Computed values

compound; symmetry; method; remark; magnetic moment [μB per formula unit]
MnVF₆; R-3; MVS; other calculations of this phase find no net moment; 6.0
LuNi; Cmcm; r²SCAN; -; 0.00